Computed values

formula  space group  case  theory  remark  result
Sc3S4  R3m  -  r2SCAN, for the best-conducting or the mean polarisation  -  photon energy at which the interband ε_2 reaches 1 for the best-conducting or the mean polarization 0.67 eV
LuRu3O9(001)  P21/m  outermost layer O, subsurface 2 Ru, from the bulk band edges  r2SCAN meta-GGA  -  VBM depth below vacuum 5.5 eV
La3Cu2Si4  C2/m  -  r2SCAN meta-GGA  -  ε_2^inter(0.5 eV) 29; ε_2^inter(0.75 eV) 21; ε_2^inter(1 eV) 21; ε_2^inter(1.25 eV) 19; ε_2^inter(1.5 eV) 20; ε_2^inter(2 eV) 15
wolframite-type ScTaO4  P2/c  gap: G0W0  G0W0@r2SCAN  -  computed E_g^dir (G0W0, no excitonic effects) 6.35 eV
MnGe(SO4)3  R3c  -  r2SCAN+U and HSE06  -  high-frequency dielectric constant ε_∞ 2.58; ionic dielectric constant 4.02; refr. index 1.61; optical anisotropy Δn 0.009; reflectivity below the band gap 0.054; electronic dipole polarizability 18.0 Å³ per formula unit
Ba3InRu2O9  P63/mmc  -  r2SCAN meta-GGA  -  hole effective mass in the ab plane 3.2 m₀; hole effective mass along the c axis 20 m₀
K3PbCe3S8  R-3m  -  r2SCAN+rVV10  -  abs(m_spin) on Ce (SOC) 0.37 μ_B; spin contribution to the total magnetic moment with SOC 0.95 μB per formula unit
36.1Al2O3·36.1SiO2·14.3B2O3·13.5ZrO2 glass  -  -  r2SCAN+rVV10  a learned potential made the glass  ρ 2.88 g/cc
La3YSc4O12  Pm  -  r2SCAN shifted to the HSE06 gap  -  long-wavelength refractive index 2.03; high-frequency dielectric constant ε_∞ 4.12; n(589 nm) 2.07; zero-frequency electronic birefringence Δn(0) 0.038; Δn(589 nm) 0.041; Abbe value 42
Ir7Ga  Fm-3m  Hg(Ga) defect, 1 out of 4  r2SCAN+SOC  -  energy of substitution 2.4 eV
LiH2PO3  Pna21  -  r2SCAN meta-GGA  -  volume per atom 10 Å^3/atom
YbCu(100)  Pnma  outermost layer Cu, subsurface Yb  r2SCAN meta-GGA  -  surface energy γ 1.3 J m⁻²
K2Mn(SeO3)2  R-3m  -  r2SCAN+U  -  maximum spin moment within an atomic sphere 4.31 μ_B
Ba2HFCl2  P-4m2  -  PET-MAD-S 1.6+D3(BJ) (machine-learned potential)  -  minimum optical phonon frequency ω_min at the Γ point (imaginary modes negative) 82.04 1/cm
ScGaSi  Cmcm  -  DFT (PBEsol)  -  modulus of rigidity (G) 54 GPa; Young modulus 135 GPa
TaWCr2  Fm-3m  -  SOGGA  -  minimum optical phonon frequency ω_min at the Γ point (imaginary modes negative) 180.5 1/cm